First-principles data

DFT (r2SCAN) run on Sc2ZrTaN5 (space group P-1) finished: volume of the unit cell = 455.8 Å³, number of formula units Z = 4, volume per atom = 12.66 Å³
PET-OMat-S (machine-learned potential) run on W₃Au₅ (space group Im3̄m, no. 229) finished: unit-cell volume = 274.6 Å³, number of formula units Z = 2